- Mn2Pd4InSb (R-3m, #166): DFT-r2SCAN total magnetic moment per formula unit 8.90 μB
- rock-salt uranium mononitride: revPBE+D3 net moment per formula unit 1.21 μB
- bavsiite (BaVSi2O7): r2SCAN+U net magnetic moment per formula unit 0.00 μB
- Na5CuO2Se (P4/mmm): r2SCAN+rVV10 magnetic moment 0.00 μB per formula unit
- Ga3Sb2H3 (P21): r2SCAN+D4 magnetic moment per formula unit 0.00 μB
- VOCl (Pmmn): vdW-DF2 (remark: other calculations of this phase find no net moment) net magnetic moment 2.00 μB/formula unit
- Y2Pd2Pb (P4/mbm, #127): DFT-PBE total magnetic moment per formula unit 0.00 μB
- BaBi4O6Cl2 (I4/mmm, #139): r2SCAN+rVV10 net magnetic moment 0.00 μB/formula unit
- CaMnS2O8 (C2/m): r2SCAN+SOC (remark: other calculations of this phase find no net moment) magnetic moment per formula unit 5.00 μB
- Pd6S (P4/mmm, #123): DFT-r2SCAN total magnetic moment 0.00 μB/formula unit
- Mn3Co3Ga2 (P-4m2, #115): DFT (LDA) total magnetic moment 9.60 μB per formula unit
- ThOsIrSi2 (P4/nmm): DFT-r2SCAN total magnetic moment 0.00 μB per formula unit
- Dy3Sb5O12 (I-43m, #217): DFT-r2SCAN (remark: 4f moments left out) magnetic moment 0.00 μB per formula unit
- AuBe2 (P-62m, #189): DFT-r2SCAN net magnetic moment 0.00 μB per formula unit
- Al2(CN2)3 (R-3c, #167): DFT-r2SCAN net moment 0.00 μB per formula unit
- La2Ir3Al (R-3m, #166): DFT-r2SCAN total spin moment 0.00 μB/formula unit